{"formula": "Au2ZnSiS4", "sg": "I-4", "xc": "PBEsol", "volume of the conventional unit cell [Å³]": 318.5, "number of formula units Z": 2, "volume per atom [Å³]": 19.91}
{"formula": "intermetallic HfMnRhRu", "sg": "P-42m", "xc": "PET-OMat-S (machine-learned potential)", "volume of the conventional unit cell (16 atoms) [Å³]": 248.4}
{"formula": "Ba2CdTeS6", "sg": "I4/m", "xc": "LDA", "volume of the conventional unit cell (20 atoms) [Å³]": 507.1}
{"formula": "AgZnCdGaTe4", "sg": "Pm", "xc": "PET-MAD-S 1.6 (machine-learned potential)", "volume of the conventional unit cell (Z = 1) [Å³]": 252.1}
{"formula": "zirconium(IV) silicate", "sg": "P2", "xc": "PBEsol", "volume of the conventional unit cell (Z = 3) [Å³]": 303.2}
{"formula": "SnS2", "sg": "P42/mnm", "xc": "MACE-MPA-0 (machine-learned potential)", "volume of the conventional unit cell (Z = 2) [Å³]": 145.1}
{"formula": "CuTl2PS2", "sg": "I-4m2", "xc": "r2SCAN", "volume of the conventional unit cell (Z = 2) [Å³]": 288.7}
{"formula": "tantalum telluride (Ta3Te)", "sg": "Pm-3n", "xc": "r2SCAN-L", "volume of the conventional unit cell [Å³]": 148.1, "number of atoms in the cell": 8}
{"formula": "cadmium dichloride", "sg": "Pnnm", "xc": "LDA", "volume of the conventional unit cell [Å³]": 137.9, "number of formula units Z": 2}
{"formula": "intermetallic Ag8In3", "sg": "C2/m", "xc": "r2SCAN", "volume of the conventional unit cell [Å³]": 407.2, "number of formula units Z": 2}
{"formula": "BaBe2SbAs", "sg": "P4/mmm", "xc": "PBE", "volume of the conventional unit cell (10 atoms) [Å³]": 220.9}
{"formula": "intermetallic Ta3Sn", "sg": "Cmcm", "xc": "r2SCAN+SOC", "volume of the conventional unit cell [Å³]": 299.0, "number of atoms in the cell": 16}
{"formula": "intermetallic Ta3Ga", "sg": "Pm-3n", "xc": "MACE-MPA-0 (machine-learned potential)", "volume of the conventional unit cell (Z = 2) [Å³]": 133.7, "volume per atom [Å³]": 16.72}
{"formula": "L12 ScPd3", "sg": "Pm-3m", "xc": "r2SCAN", "volume of the conventional unit cell [Å³]": 63.09, "number of atoms in the cell": 4, "volume per atom [Å³]": 15.77}
{"formula": "Nb3VO10", "sg": "Pm", "xc": "r2SCAN+D3(BJ)", "volume of the conventional unit cell (Z = 1) [Å³]": 188.5, "volume per atom [Å³]": 13.47}
{"formula": "BeAl2GeN4", "sg": "Pc", "xc": "HSE06", "volume of the conventional unit cell [Å³]": 156.5, "number of atoms in the cell": 16, "volume per atom [Å³]": 9.780}
{"formula": "CrGe2O6", "sg": "P42/mnm", "xc": "r2SCAN+U", "volume of the conventional unit cell (Z = 2) [Å³]": 168.5}
{"formula": "gallium aluminum nitride (Ga3AlN4)", "sg": "P3m1", "xc": "PBE+D3(BJ)", "volume of the conventional unit cell [Å³]": 92.75, "number of atoms in the cell": 8, "volume per atom [Å³]": 11.59}
{"formula": "strontium cadmium fluoride (SrCdF4)", "sg": "I4_1/a", "xc": "SevenNet-l3i5 (machine-learned potential)", "volume of the conventional unit cell (Z = 4) [Å³]": 377.1}
{"formula": "niobium tungsten tantalum silicide (NbWTaSi6)", "sg": "Fmm2", "xc": "rev-vdW-DF2", "volume of the conventional unit cell [Å³]": 520.1, "number of atoms in the cell": 36, "volume per atom [Å³]": 14.45}
{"formula": "CaGeP2", "sg": "I-42d", "xc": "r2SCAN", "volume of the conventional unit cell (Z = 4) [Å³]": 368.7}
{"formula": "KTiW6Si14N28", "sg": "P-6", "xc": "r2SCAN+rVV10", "volume of the conventional unit cell (Z = 1) [Å³]": 605.0, "volume per atom [Å³]": 12.10}
{"formula": "sodium titanium oxide (NaTiO2)", "sg": "Pmmn", "xc": "r2SCAN", "volume of the conventional unit cell (Z = 2) [Å³]": 84.40}
{"formula": "CsSnTe2", "sg": "P4/nmm", "xc": "r2SCAN+rVV10", "volume of the conventional unit cell [Å³]": 297.9, "number of atoms in the cell": 8}
{"formula": "hafnium zirconium nitride (Hf6Zr3N)", "sg": "R-3m", "xc": "r2SCAN+rVV10", "volume of the conventional unit cell (hexagonal axes) [Å³]": 1237, "number of formula units Z": 6}
{"formula": "rubidium actinium zirconium oxide (RbAcZr2O6)", "sg": "Pmn2_1", "xc": "r2SCAN", "volume of the conventional unit cell [Å³]": 290.2, "number of atoms in the cell": 20, "volume per atom [Å³]": 14.51}
{"formula": "Ga3Al2PAs4", "sg": "R3m", "xc": "PBE", "volume of the conventional unit cell (hexagonal axes) [Å³]": 692.5, "number of formula units Z": 3, "volume per atom [Å³]": 23.08}
{"formula": "intermetallic NbFe5", "sg": "F-43m", "xc": "r2SCAN", "volume of the conventional unit cell (24 atoms) [Å³]": 309.4}
{"formula": "calcium lanthanum zirconium oxide (CaLa2ZrO6)", "sg": "P2_1/c", "xc": "PBE", "volume of the conventional unit cell [Å³]": 299.0, "number of formula units Z": 2}
{"formula": "A15 Zr3Sn", "sg": "Pm-3n", "xc": "PBE", "volume of the conventional unit cell [Å³]": 179.3, "number of atoms in the cell": 8}
{"formula": "lanthanum hexaboride", "sg": "Pm-3m", "xc": "PBEsol", "volume of the conventional unit cell (7 atoms) [Å³]": 70.49}
{"formula": "intermetallic Y2ZrIr", "sg": "Pnma", "xc": "r2SCAN", "volume of the conventional unit cell [Å³]": 407.8, "number of formula units Z": 4}